DFT results

| formula | space group | case | theory | remark | result |
|---|---|---|---|---|---|
| Hf2Ge | I4/mcm, No. 140 | +0.8% biaxial strain parallel to (110) | EV93 | doubtful | N(E) within ~0.2 eV of E_F 0.383 states/eV per atom |
| CsTmZnSe3 | Cmcm | Zn on Tm's site, in the growth that favours it most | r2SCAN+rVV10 with HSE06 band edges | - | formation energy at the VBM for charge state +1 1.07 eV; formation energy at the VBM for charge state 0 1.12 eV; formation energy at the VBM for charge state -1 1.97 eV |
| BaSrBiAt | R3m | - | r2SCAN+rVV10 | - | average electron effective mass 0.38 m0 |
| Ta5W6Mo | Immm, No. 71 | - | r2SCAN meta-GGA | - | compression modulus 264 GPa |
| CrTeS4 | P2/m | at 600 K | r2SCAN+rVV10 | - | wavenumber below which vibrational modes carry 50% of the heat current 64 cm-1; wavenumber below which vibrational modes carry 90% of the heat current 149 cm-1 |
| Sr2OSe | P2_1/c, No. 14 | - | r2SCAN+rVV10 | - | effective electron mass at 7° to the ab-plane normal 0.35 m0; electron effective mass in a direction tilted 7 degrees from the a axis 0.39 m0; b-axis electron effective mass 0.43 m0 |
| ScGaAlN3 | P3m1 | +1% uniaxial strain along [1-100] | HSE06 hybrid DFT | - | calculated direct gap E_g,dir 3.229 eV |
| CaFe4Al8 | I4/mmm, No. 139 | - | r2SCAN meta-GGA | - | G-modulus 81.0 GPa; E-modulus 193 GPa; Poisson coefficient 0.19; density 4.13 g/cm^3; hydrostatic bulk modulus 103 GPa; Ranganathan–Ostoja-Starzewski anisotropy index 0.38 |
| CrPoI | F-43m, No. 216 | - | r2SCAN+rVV10 | - | density 6.91 g/cm^3; E_compound − E_competing phases -31 meV/atom; cohesive energy of the solid 2.97 eV/atom |
| YCuOSe | P4/nmm, No. 129 | electron transport | HSE06+SOC | - | peak τ-scaled power factor σS²/τ at 600 K under the constraint abs(S) ≥ 100 μV K⁻¹ 5.9 ×10¹⁰ W/(m K² s) |
| Ti3AlC2 (titanium aluminum carbide 312) | P6_3/mmc, No. 194 | -2% biaxial strain parallel to (11-20) | r2SCAN+D3(BJ) | - | N(E) within ~0.4 eV of E_F 0.284 states/eV per atom; energy relative to the unstrained structure 13.03 meV/atom; half-trace of the in-plane stress tensor (compression negative) -8.625 GPa |
| Ti3C | R-3c, No. 167 | - | GFN1-xTB (tight binding) | without LO-TO splitting | maximum zone-center phonon frequency (no LO-TO splitting) 466 cm-1 |
| La3SbAsN | P21/m | - | r2SCAN meta-GGA | - | E_g (r2SCAN, no SOC) 0.12 eV |
| Ba2LaFe2O7 | I4/mmm, No. 139 | - | r2SCAN+U | - | calculated E_CBM − E_VBM in the gapped spin channel 1.94 eV |
| La2GeI2 | P-3m1 | sheet, 2 layers | r2SCAN+rVV10 | - | CBM depth below vacuum 4.5 eV |
| TaCoNiTi | F-43m, No. 216 | - | BLYP | - | calculated bandgap energy 0.0 eV |